Simulation summary

Formula & Symmetry & Theory & Result \\
\hline
tetragonal Zr$_{2}$PtGa$_{8}$ & No. 123 & r2SCAN & minimum Pt–Ga interatomic distance 2.54 angstrom; shortest Ga–Ga distance 2.84 angstrom; minimum Zr–Ga interatomic distance 2.87 angstrom \\
AgPdCrO4 & Imma & r2SCAN+U & minimum Cr–O interatomic distance 1.99 angstrom; minimum Pd–O interatomic distance 2.04 angstrom; minimum Ag–O interatomic distance 2.18 angstrom \\
K2IrTa3O12 & R-3m & r2SCAN & minimum Ir–O interatomic distance 1.88 angstrom; minimum Ta–O interatomic distance 1.96 angstrom; minimum K–O interatomic distance 3.05 angstrom \\
trigonal CeAl$_{2}$Ge$_{2}$ & No. 164 & r2SCAN & minimum Al–Ge interatomic distance 2.55 angstrom; minimum Ce–Ge interatomic distance 3.10 angstrom \\
FrLiSnF6 & P312 & r2SCAN & minimum Sn–F interatomic distance 1.98 angstrom; minimum Li–F interatomic distance 2.05 angstrom; minimum Fr–F interatomic distance 3.06 angstrom \\
tetragonal AgSbF$_{6}$ & No. 132 & r2SCAN & minimum Sb–F interatomic distance 1.90 angstrom; minimum Ag–F interatomic distance 2.40 angstrom \\
tetragonal KYbBi & No. 129 & r2SCAN+rVV10 & minimum Yb–Bi interatomic distance 3.19 angstrom; minimum K–Bi interatomic distance 3.58 angstrom \\
rhombohedral Ba$_{4}$HfO$_{6}$ & No. 167 & r2SCAN & minimum Hf–O interatomic distance 2.12 angstrom; minimum Ba–O interatomic distance 2.63 angstrom \\
VCoB2 & Pnma & r2SCAN & shortest B–B distance 1.79 angstrom; minimum Co–B interatomic distance 1.95 angstrom; minimum V–B interatomic distance 2.25 angstrom \\
hexagonal CePdIn & No. 189 & r2SCAN & minimum Pd–In interatomic distance 2.80 angstrom; minimum Ce–Pd interatomic distance 3.09 angstrom \\
tetragonal Sr$_{2}$IrCu$_{3}$Sn$_{4}$ & No. 115 & r2SCAN & minimum Cu–Sn interatomic distance 2.61 angstrom; minimum Ir–Sn interatomic distance 2.64 angstrom; minimum Sr–Sn interatomic distance 3.45 angstrom \\
monoclinic BaPt$_{2}$P$_{3}$ & No. 14 & r2SCAN & shortest P–P distance 2.21 angstrom; minimum Pt–P interatomic distance 2.31 angstrom; minimum Ba–P interatomic distance 3.14 angstrom \\
tetragonal In$_{4}$BiTe$_{2}$ & No. 141 & r2SCAN+rVV10 & minimum In–Te interatomic distance 3.09 angstrom; minimum In–Bi interatomic distance 3.11 angstrom \\
tetragonal YRu$_{2}$Zn$_{2}$C & No. 123 & r2SCAN & minimum Ru–C interatomic distance 2.03 angstrom; shortest Zn–Zn distance 2.36 angstrom; minimum Y–C interatomic distance 2.71 angstrom \\
monoclinic Li$_{2}$CeBiS$_{4}$ & No. 10 & r2SCAN & minimum Li–S interatomic distance 2.76 angstrom; minimum Bi–S interatomic distance 2.82 angstrom; minimum Ce–S interatomic distance 2.84 angstrom \\
monoclinic C$_{14}$H$_{12}$N$_{6}$O$_{6}$Zn & No. 14 & r2SCAN+rVV10 & minimum Zn–N interatomic distance 2.08 angstrom \\
trigonal CdMnTeO$_{6}$ & No. 163 & r2SCAN+U & minimum Mn–O interatomic distance 1.90 angstrom; minimum Te–O interatomic distance 1.93 angstrom; minimum Cd–O interatomic distance 2.32 angstrom \\
monoclinic SrFeO$_{3}$ & No. 12 & r2SCAN+U & minimum Fe–O interatomic distance 1.85 angstrom; minimum Sr–O interatomic distance 2.60 angstrom \\
monoclinic Ti$_{3}$Fe$_{5}$As$_{4}$ & No. 6 & r2SCAN & minimum Fe–As interatomic distance 2.39 angstrom; minimum Ti–As interatomic distance 2.58 angstrom \\
YCr2C2 & Fddd & r2SCAN & minimum Cr–C interatomic distance 1.95 angstrom; minimum Y–C interatomic distance 2.53 angstrom \\
orthorhombic K$_{2}$Mg$_{3}$SiAs$_{4}$ & No. 21 & r2SCAN+rVV10 & minimum Si–As interatomic distance 2.43 angstrom; minimum Mg–As interatomic distance 2.60 angstrom; minimum K–As interatomic distance 3.48 angstrom \\
tetragonal PdVO$_{4}$ & No. 109 & r2SCAN & minimum V–O interatomic distance 1.88 angstrom; minimum Pd–O interatomic distance 1.99 angstrom \\
orthorhombic La$_{2}$Fe & No. 62 & r2SCAN & minimum La–Fe interatomic distance 2.80 angstrom \\
CuMnP2S6 & C2 & r2SCAN+rVV10 & minimum P–S interatomic distance 2.01 angstrom; minimum Cu–S interatomic distance 2.42 angstrom; minimum Mn–S interatomic distance 2.51 angstrom \\